Computed values

formula & space group & system & measured & method & result \\
\hline
molybdenum trioxide & P63, hexagonal & - & MoO3 (orthorhombic, Pnma): density 4.692 g/cm³; MoO3 (rhombic, Pnma): cohesive energy 5.5367 eV per atom (0 K) & r2SCAN & crystal density 3.99 g/cm^3; energy relative to competing phases 8 meV atom⁻¹; E_coh per atom 5.60 eV per atom \\
orthorhombic NiSe5Ta2 & - & - & - & r2SCAN+rVV10 & net magnetic moment μ 0.00 μB/atom \\
Ca3NSb & Pm-3m & +2.4% uniaxial strain along [001] & - & HSE06 & theoretical minimum direct band gap 1.058 eV \\
Ga2InSb3 & P3m1, trigonal & neutral Ga vacancy (site 2 of 2), 24-atom host supercell & - & PBE & mean outward displacement of first-shell atoms from the defect site -0.272 Å; maximum host-atom displacement 0.399 Å \\
As2MgNa2Zn & P-4m2, tetragonal & - & - & PBEsol & minimum optical phonon frequency ω_min at the Γ point (imaginary modes negative) 98.69 cm⁻¹ \\
ordered Mg0.5Zn0.5Te & P-4m2, tetragonal & +1% biaxial strain parallel to (001) & - & PET-OMAD-S (machine-learned potential) & E(ε) − E(0) 0.850 meV atom⁻¹; mean in-plane stress σ∥ (positive = tensile) 0.440 GPa \\
InGaS2 & Pmn21 & - & - & PBEsol & volume per atom 21.4 Å3/atom \\
Ge2Li3MgPt2 & P-4m2, tetragonal & - & - & r2SCAN & formation energy -0.65 eV per atom \\
Fe3Lu2Si & P63/mmc, hexagonal & double counting: fixed, kelvin: 600 & - & PBEsol+DMFT at 600 K with a fixed double counting, paramagnetic & theoretical paramagnetic-phase band gap from dynamical mean-field theory 0.0 eV; mass enhancement m*/m from DFT+DMFT 3.0; DMFT electronic specific heat coefficient per formula unit 134.3 mJ/(mol K²); largest long-lived local moment along one axis in paramagnetic DMFT 1.3 Bohr magnetons; largest DMFT instantaneous on-site magnetic moment (z component) 2.12 Bohr magnetons \\
tetragonal yttrium dicarbide & I4/mmm, tetragonal & - & formation enthalpy -27 kcal/mol, or -0.39 eV/atom (298 K) & PBE & formation energy -0.21 eV per atom \\
BaFeO4Sr & Aea2, orthorhombic & - & - & r2SCAN+U & maximum magnetic moment on an individual atom 3.39 Bohr magnetons; magnetisation μ0M 0.47 T; energy of the lowest non-ferromagnetic order relative to the ferromagnetic state 1 meV per magnetic atom \\
Cl2F5Pb2Tl & C2/m, monoclinic & - & - & r2SCAN+rVV10 & crystal density 7.28 g/cm^3; energy relative to competing phases 175 meV atom⁻¹; E_coh per atom 3.47 eV per atom \\
I6LaRb3 & R3, rhombohedral & - & - & r2SCAN & crystal density 3.54 g/cm^3; energy relative to competing phases 35 meV atom⁻¹; E_coh per atom 3.11 eV per atom \\
BiNSr3 & Pm-3m, cubic & - & - & HSE06 & net magnetic moment μ 0.00 μB/atom \\
HgO2Tl2 & P-3m1, trigonal & - & - & r2SCAN+rVV10 & formation energy -0.60 eV per atom \\
lithium hydride & P63/mmc, hexagonal & - & LiH (Fm-3m): shear modulus 36.5 GPa (polycrystal, 298 K, 7Li isotope, Voigt average of single-crystal constants, ultrasound), Young's modulus 76 GPa (polycrystal, 298 K, 7Li isotope, ultrasound) & r2SCAN & shear modulus G 22.2 GPa; Young's modulus (Y) 53.4 GPa \\